DFT results

With PET-MAD-S 1.6 (machine-learned potential), we obtain for F6NaSb [R-3] a conventional cell volume (hexagonal axes, 24 atoms) of 354.1 Å³.
With PBE+D3(BJ), we obtain for tetragonal BiIO [P4/nmm] a conventional cell volume (Z = 2) of 146.0 Å³.
With PET-OMAD-S (machine-learned potential), we obtain for Mo3Nb4W2 [P-3m1] a conventional cell volume (9 atoms) of 146.9 Å³.
With rVV10, we obtain for HfSSe [P3m1] a conventional cell volume (Z = 3) of 218.0 Å³ and a volume per atom of 24.22 Å³.